When hole carriers in SrSn<sub>2</sub>As<sub>2</sub> [R-3m, No. 166] is calculated with r2SCAN with spin–orbit coupling (remark: The undoped crystal's own electrons and holes change the coefficient by 10 μV/K or more up to 10¹⁹ per cm³ at 300 K, up to 10²⁰ at 600 K and up to 10²⁰ at 900 K, and the second set's often at heavier doping and lower temperature too. Those values, of which some even have their sign reversed, hang on the gap, and on giving electrons and holes the same relaxation time. r2SCAN usually makes a gap too narrow. HSE06 gives these bands a gap of 0.03 eV), the largest ratio of power factor to scattering time at 300 K is 5.5 ×10¹⁰ W/(m K² s), the largest ratio of power factor to scattering time at 600 K is 16 ×10¹⁰ W/(m K² s) and the largest ratio of power factor to scattering time at 900 K is 24 ×10¹⁰ W/(m K² s). We ran r2SCAN with spin–orbit coupling on free carriers (electrons) in Sb<sub>3</sub>AsS<sub>6</sub> [Pmc2<sub>1</sub>, No. 26] (remark: The undoped crystal's own electrons and holes change the coefficient by 10 μV/K or more up to 10¹⁸ per cm³ at 900 K, and the second set's often at heavier doping and lower temperature too. Those values hang on the gap, and on giving electrons and holes the same relaxation time. r2SCAN usually makes a gap too narrow. HSE06 gives these bands a gap of 1.42 eV) and found that its largest ratio of power factor to scattering time at 300 K is 4.7 ×10¹⁰ W/(m K² s), its largest ratio of power factor to scattering time at 600 K is 11 ×10¹⁰ W/(m K² s) and its largest ratio of power factor to scattering time at 900 K is 19 ×10¹⁰ W/(m K² s). When hole carriers in CuGe<sub>2</sub>P<sub>3</sub> [Cc, No. 9] is calculated with HSE06 with spin–orbit coupling, the (S²σ/τ)_max at T = 300 K subject to abs(S) ≥ 100 μV/K is 7.5 ×10¹⁰ W/(m K² s). When free carriers (electrons) in BaSrZrSnO<sub>6</sub> [F-43m, No. 216] is calculated with r2SCAN with spin–orbit coupling, the largest ratio of power factor to scattering time at 300 K is 17 ×10¹⁰ W/(m K² s), the largest ratio of power factor to scattering time at 600 K is 52 ×10¹⁰ W/(m K² s) and the largest ratio of power factor to scattering time at 900 K is 83 ×10¹⁰ W/(m K² s). We ran r2SCAN with spin–orbit coupling on free carriers (electrons) in TlCu<sub>3</sub>Se<sub>2</sub> [C2/m, No. 12] (remark: The undoped crystal's own electrons and holes change the coefficient by 10 μV/K or more up to 10¹⁸ per cm³ at 300 K, up to 10²⁰ at 600 K and up to 10²⁰ at 900 K, and the second set's often at heavier doping and lower temperature too. Those values hang on the gap, and on giving electrons and holes the same relaxation time. r2SCAN usually makes a gap too narrow. HSE06 gives these bands a gap of 0.62 eV) and found that its largest ratio of power factor to scattering time at 300 K is 11 ×10¹⁰ W/(m K² s), its largest ratio of power factor to scattering time at 600 K is 31 ×10¹⁰ W/(m K² s) and its largest ratio of power factor to scattering time at 900 K is 48 ×10¹⁰ W/(m K² s). We ran r2SCAN with spin–orbit coupling on hole carriers in Ba<sub>3</sub>WO<sub>6</sub> [C2/m, No. 12] and found that its largest ratio of power factor to scattering time at 300 K is 6.1 ×10¹⁰ W/(m K² s), its largest ratio of power factor to scattering time at 600 K is 17 ×10¹⁰ W/(m K² s) and its largest ratio of power factor to scattering time at 900 K is 24 ×10¹⁰ W/(m K² s). When hole carriers in LaCuSe<sub>2</sub> [P2<sub>1</sub>/c, No. 14] is calculated with r2SCAN with spin–orbit coupling, the (S²σ/τ)_max at T = 300 K subject to abs(S) ≥ 100 μV/K is 3.4 ×10¹⁰ W/(m K² s) and the (S²σ/τ)_max at T = 600 K subject to abs(S) ≥ 100 μV/K is 13 ×10¹⁰ W/(m K² s). When hole carriers in LiYS<sub>2</sub> [R-3m, No. 166] is calculated with r2SCAN with spin–orbit coupling, the largest ratio of power factor to scattering time at 300 K is 9.1 ×10¹⁰ W/(m K² s), the largest ratio of power factor to scattering time at 600 K is 26 ×10¹⁰ W/(m K² s) and the largest ratio of power factor to scattering time at 900 K is 53 ×10¹⁰ W/(m K² s).